First-principles data

Sc2Rh3Bi in P4/mmm by r²SCAN+rVV10 => crystal density 9.66 g cm⁻³, E_coh 5.43 eV atom⁻¹, DOS at E_F 0.49 per eV per atom
LiScSiO4 in Cmcm by DFT (r2SCAN) => crystal density 3.28 g cm⁻³, energy relative to the most stable decomposition products 31 meV/atom, E_coh 6.29 eV atom⁻¹
H8P2O9 in P1, NM calculation by r²SCAN+rVV10 => crystal density 1.84 g cm⁻³, E_coh 4.23 eV atom⁻¹; vs experimental value: H3PO4(H2O)0.5 (alloy, P21/c): density = 1.98 g/cm³ (single crystal, X-ray density)
BaLuCuSe3 in Cmcm by r²SCAN+rVV10 => crystal density 6.86 g cm⁻³, energy relative to the most stable decomposition products -57 meV/atom, E_coh 4.99 eV atom⁻¹
α-tin in Fd-3m, (001) in-plane biaxial strain of +0.5% by DFT (PBEsol) => crystal density 5.633 g cm⁻³, mean nearest-neighbour distance 2.833 Å, minimum distance from Sn to its nearest neighbors 2.833 Å, d_max from Sn to its first coordination shell 2.833 Å; vs experimental value: unstrained Sn (grey, diamond, Fd-3m): density = 5.75 g/cm³ (298 K)
BiMnS2Cl in Pnma by DFT (r2SCAN) => crystal density 5.33 g cm⁻³, energy relative to the most stable decomposition products -19 meV/atom, E_coh 3.49 eV atom⁻¹
NaMn2N2 in I4/mmm by DFT (r2SCAN) => crystal density 3.93 g cm⁻³, E_coh 3.77 eV atom⁻¹, DOS at E_F 0.63 per eV per atom
K2ThF6 in P-62m by r²SCAN+rVV10 => crystal density 5.06 g cm⁻³, energy relative to the most stable decomposition products -34 meV/atom, E_coh 5.43 eV atom⁻¹; vs experimental value: density = 4910 kg/m³, or 4.91 g/cm³ (hexagonal)
Li3ScIr2Sb2 in I-42d by DFT (r2SCAN) => crystal density 8.99 g cm⁻³, E_coh 4.18 eV atom⁻¹, DOS at E_F 0.36 per eV per atom
MnNiCuGe in F-43m by DFT (r2SCAN) => crystal density 8.31 g cm⁻³, E_coh 4.06 eV atom⁻¹, DOS at E_F 0.343 per eV per atom
Pt2NiGe in I4/mcm by DFT (PBE) => crystal density 15.09 g cm⁻³, energy relative to the most stable decomposition products 35 meV/atom, E_coh 5.19 eV atom⁻¹, DOS at E_F 0.29 per eV per atom
Y3BeB5 in P-62m by DFT (r2SCAN) => crystal density 4.74 g cm⁻³, energy relative to the most stable decomposition products 52 meV/atom, E_coh 5.73 eV atom⁻¹, DOS at E_F 0.38 per eV per atom